Simulation summary

| compound | space group | case | theory | remark | result | measured |
|---|---|---|---|---|---|---|
| cubic NpGdBa$_{2}$O$_{6}$ | Fm$\bar{3}$m, no. 225 | - | r²SCAN+U | - | E$_{form}$ -3.41 eV per atom | - |
| Mg incorporated on Ga or In sites at the In$_{0.5}$Ga$_{0.5}$P/GaAs(001) heterojunction interface | - | 1.56×10¹⁴ per cm² | r²SCAN | - | energy difference ΔE (Ga site in the bulk-like region of GaAs minus main interfacial site) 0.17 eV; ΔE vs. main interface site (Ga site, GaAs atomic layer 8) 0.17 eV; energy on the Ga site in the fourth atomic layer of GaAs relative to the main interface site 0.14 eV; site energy when replacing gallium in the second atomic layer of GaAs, with the main interface site taken as zero 0.11 eV; energy change on moving the impurity from the main interface site to the In site in the first atomic layer of In$_{0.5}$Ga$_{0.5}$P 0.14 eV; energy change on moving the impurity from the main interface site to the Ga site in the first atomic layer of In$_{0.5}$Ga$_{0.5}$P 0.00 eV | - |
| rhombohedral Ir$_{2}$Sc$_{4}$Cd | R$\bar{3}$m, no. 166 | - | HSE06 | - | near-Fermi-level density of states (DOS, window half-width ≈ 0.2 eV) 0.478 states/eV per atom; isotropic shear modulus μ (Hill approximation) 34.06 GPa; aggregate Young's modulus Y (VRH) 93.03 GPa; C$_{11}$ 154.0 GPa; C$_{12}$ 95.11 GPa; C$_{13}$ 93.45 GPa | - |
| tetragonal ZnAgPS$_{4}$ | I$\bar{4}$, no. 82 | at 300 K | r²SCAN | - | median free path of the heat carriers 59 nm; median group velocity v$_{g}$ of the heat carriers 2.0 km s⁻¹; median τ of heat-carrying phonons 28 ps | - |
| rhombohedral Sr$_{6}$ScAlB$_{6}$O$_{18}$ | R$\bar{3}$, no. 148 | - | r²SCAN | - | EFG V$_{zz}$ (Sr) -5.77 ×10²¹ V/m²; Sr quadrupolar asymmetry parameter η$_{Q}$ 0.31; magnitude of the Sr quadrupole coupling constant 42.6 MHz; maximum strontium nuclear quadrupole resonance (NQR) frequency 7.04 MHz; EFG V$_{zz}$ (Sc) -1.43 ×10²¹ V/m²; Sc quadrupolar asymmetry parameter η$_{Q}$ 0.00 | - |
| tetragonal Ru$_{2}$USi$_{2}$ | I4/mmm, no. 139 | - | revPBE+D3 | - | U spin moment 1.69 μ_B | ordered moment = 0.03 μB (for U, low temperature ordered moment) |
| rhombohedral Al$_{3}$LiCs$_{2}$F$_{12}$ | R$\bar{3}$m, no. 166 | mobile electrons | HSE06+SOC | - | absolute Seebeck coefficient S(T = 300 K) at doping level N = 1e+18 cm⁻³ -404 uV/K; absolute Seebeck coefficient S(T = 300 K) at doping level N = 1e+19 cm⁻³ -213 uV/K; absolute Seebeck coefficient S(T = 300 K) at doping level N = 1e+20 cm⁻³ -69 uV/K | - |
| orthorhombic BeCaO$_{2}$ | P2$_{1}$2$_{1}$2$_{1}$, no. 19 | - | HSE06 | - | magnetic moment 0.00 μB per atom | - |
| V2PtN | Cmcm | - | r²SCAN | - | mean atoms-in-molecules (AIM) basin volume for V 8.9 Å³; mean atoms-in-molecules (AIM) basin volume for Pt 18.9 Å³; mean atoms-in-molecules (AIM) basin volume for N 9.5 Å³ | - |
| monoclinic TiRbTe$_{2}$ | C2/c, no. 15 | - | r²SCAN+rVV10 | - | 4p orbital population per Rb atom (occupied states) 6.0; VBM-referenced center of mass of the occupied Rb 4p partial DOS -11.60 eV; 3d orbital population per Ti atom (occupied states) 2.8; VBM-referenced center of mass of the occupied Ti 3d partial DOS -1.51 eV; 5s orbital population per Te atom (occupied states) 1.8; VBM-referenced center of mass of the occupied Te 5s partial DOS -10.61 eV | - |
| orthorhombic Dy$_{3}$S$_{2}$Cl$_{5}$ | Pnma, no. 62 | - | r²SCAN | - | EFG V$_{zz}$ (S) 1.51 ×10²¹ V/m²; S quadrupolar asymmetry parameter η$_{Q}$ 0.35; magnitude of the S quadrupole coupling constant 2.53 MHz; maximum sulfur nuclear quadrupole resonance (NQR) frequency 1.29 MHz | - |
| tetragonal La$_{2}$AsSe | P4/mmm, no. 123 | - | SevenNet-0 (machine-learned potential) | without LO-TO splitting | highest phonon wavenumber at q = 0 (without LO–TO splitting) 156 cm^-1 | - |